{"compound": "CaW(PO4)2", "space_group": "C2/m", "method": "r2SCAN+U", "remark": "has imaginary modes", "largest imaginary phonon frequency [cm^-1]": -211, "phonon cut-off frequency ν_max [cm^-1]": 1224, "highest long-wavelength LO phonon frequency ωLO [cm^-1]": 1224}
{"compound": "C15 LaRu2", "method": "DFT-r2SCAN", "remark": "has imaginary modes", "largest imaginary phonon frequency [cm^-1]": -44, "phonon cut-off frequency ν_max [cm^-1]": 226}
{"compound": "BaIr4S8", "space_group": "C2/m", "method": "DFT-r2SCAN", "remark": "has imaginary modes", "largest imaginary phonon frequency [cm^-1]": -27, "phonon cut-off frequency ν_max [cm^-1]": 473}
{"compound": "strontium aluminum tantalate", "space_group": "P4/mmm", "method": "DFT-r2SCAN", "remark": "has imaginary modes", "largest imaginary phonon frequency [cm^-1]": -158, "phonon cut-off frequency ν_max [cm^-1]": 985, "highest long-wavelength LO phonon frequency ωLO [cm^-1]": 822}
{"compound": "La9Ru4In5", "space_group": "I4/mmm", "method": "DFT-r2SCAN", "remark": "has imaginary modes", "largest imaginary phonon frequency [cm^-1]": -18, "phonon cut-off frequency ν_max [cm^-1]": 180}
{"compound": "1T'-tantalum(IV) telluride", "space_group": "C2/m", "method": "r2SCAN+rVV10", "remark": "has imaginary modes", "largest imaginary phonon frequency [cm^-1]": -24, "phonon cut-off frequency ν_max [cm^-1]": 234}